## AgPbMn2Cl8 (P-1)
r2SCAN+U+rVV10 results
magnetisation: 0.36 T
spin polarisation at Fermi level: 100 %

## TlSrCdBr<sub>5</sub> (C2/c)
r2SCAN+rVV10 results
energy above hull: 91 meV/atom
cohesive energy: 3.09 eV/atom
density: 4.57 g/cm³
formation energy with spin-orbit coupling: -1.439 eV/atom

## CaRuAsF (P4/nmm)
DFT (r2SCAN) results
width of hyperbolic range: 0.31 eV
mean interband ε2 from 800 to 2500 nm: 4.5

## Mg<sub>2</sub>TiPd<sub>8</sub> (C2/m)
DFT (r2SCAN) results
mean interband ε2 from 800 to 2500 nm: 46

## BiInTaO<sub>6</sub> (P4<sub>2</sub>nm)
DFT (r2SCAN) results
width of hyperbolic range: 0.48 eV
mean interband ε2 from 800 to 2500 nm: 0.61

## strontium yttrium tantalate (I4/m)
DFT (r2SCAN) results
field gradient Vzz (Sr): -8.21 ×10²¹ V/m²
field gradient's asymmetry (Sr): 0.00
quadrupole coupling size (Sr): 60.5 MHz
highest NQR line (Sr): 10.1 MHz
field gradient Vzz (Y): -0.97 ×10²¹ V/m²
field gradient's asymmetry (Y): 0.00

## Ca2HfSnO6 (P21/c)
DFT (r2SCAN) results
mean electron effective mass: 0.66 electron masses

## C<sub>8</sub>H<sub>6</sub>ClNO<sub>4</sub> (P-1)
r2SCAN+rVV10 results
theoretical band gap: 3.11 eV

## fluorite-type SnO2 (Fm-3m)
RPA@r2SCAN results
formation energy: -1.65 eV per atom
measured: SnO2 (tetragonal, P42/mnm): formation enthalpy -580.7 kJ/mol (298 K)

## TiMoReS<sub>6</sub> (P3m1), constrained to the TiMoReSe<sub>6</sub> lattice
LAK results
theoretical band gap: 0.00 eV

## Ti2Ru3Al (P4/mmm)
MACE-MPA-0 (machine-learned potential) results
formation energy: -0.79 eV per atom

## CaCrP4O12 (C2/c)
r2SCAN+U results
energy above hull: 35 meV/atom
density: 2.84 g/cm³

## Cs(NH3)NH2 (Pnma)
DFT (r2SCAN) results
volume: 12.1 Å³ per atom

## (010)-oriented CsFe<sub>2</sub>Se<sub>3</sub> surface (Cmcm), outermost layer Cs, subsurface Se, from the bulk band edges
r2SCAN+rVV10 results
surface ionization energy: 4.66 eV

## SrAcNpN<sub>4</sub> (I4mm)
DFT (r2SCAN) results
states at Fermi level with spin-orbit coupling: 0.15 per eV per atom

## cubic HoCu₄Ag (100) surface (No. 216), top layer a half-occupied layer of Cu, then Ag
DFT (r2SCAN) results
work function: 4.16 eV